DFT results

Crystal  Symmetry  Functional  Result
monoclinic Ir4Co4RhTa3  P2/m  r2SCAN  unit cell volume 162.0 Å³; number of formula units Z 1
monoclinic Al6AuPd5  P2/m  PET-OMAD-S (machine-learned potential)  unit cell volume (12 atoms) 172.3 Å³; volume per atom 14.36 Å³
orthorhombic InHgAg2  Pmmn  r²SCAN+rVV10  unit cell volume 154.5 Å³; number of atoms in the cell 8
KMgP  P4/nmm  PET-OMat-S (machine-learned potential)  unit cell volume (Z = 2) 152.4 Å³
Mg3ZnGe2O8  P-3m1  rigid-ion Morse (force field)  unit cell volume 158.2 Å³; number of formula units Z 1
Ti3Si  Cmcm  HSE06  unit cell volume 244.8 Å³; number of atoms in the cell 16; volume per atom 15.30 Å³
Cs3NaSn4  Cmcm  r2SCAN  unit cell volume 1532 Å³; number of formula units Z 4; volume per atom 47.89 Å³
InGaAlSb3  P3m1  PET-MAD-S 1.6 (machine-learned potential)  unit cell volume (Z = 2) 373.2 Å³; volume per atom 31.10 Å³
trigonal GaIn3Cu4O8  P-3m1  PET-MAD-S 1.6 (machine-learned potential)  unit cell volume 207.2 Å³; number of formula units Z 1
hexagonal CrB2  P63/mmc  r²SCAN+rVV10  unit cell volume (12 atoms) 92.52 Å³
monoclinic Y5Se  Cm  r2SCAN  unit cell volume 367.7 Å³; number of formula units Z 2
tetragonal GaAlP2  P-4m2  rSCAN  unit cell volume 82.07 Å³; number of formula units Z 1; volume per atom 20.52 Å³
monoclinic Tl2CaI4  C2/m  PBEsol  unit cell volume 557.4 Å³; number of atoms in the cell 14
monoclinic ordered In0.5Ga0.5Se  Cm  r²SCAN+rVV10  unit cell volume 202.5 Å³; number of atoms in the cell 8
rhombohedral ordered SrSe0.5S0.5  R-3m  r2SCAN  unit cell volume (hexagonal axes) 350.3 Å³; number of atoms in the cell 12
tetragonal Ni2BaAs4  I4/mmm  r2SCAN  unit cell volume (14 atoms) 295.0 Å³
triclinic Be2GeSiAsP3  P1  MACE-MPA-0+D3(BJ) (machine-learned potential)  unit cell volume 137.2 Å³; number of formula units Z 1
PbSiN2  P3m1  PET-OMat-S+D3(BJ) (machine-learned potential)  unit cell volume (Z = 1) 59.68 Å³
Ba4SrO5  I4/mmm  PBE  unit cell volume 426.4 Å³; number of atoms in the cell 20; volume per atom 21.32 Å³
alpha-As2Te3  -  SCAN+rVV10  unit cell volume 571.4 Å³; number of atoms in the cell 20; volume per atom 28.57 Å³
trigonal Zn4Mg2SSe5  P3m1  PW91  unit cell volume (12 atoms) 288.4 Å³
CrB-type YGe  -  r²SCAN+SOC  unit cell volume (Z = 4) 181.8 Å³; volume per atom 22.73 Å³
RbNaMg2As2  P4mm  PBEsol  unit cell volume (6 atoms) 157.8 Å³
chalcopyrite Ga2AsP  -  r2SCAN  unit cell volume 343.1 Å³; number of formula units Z 4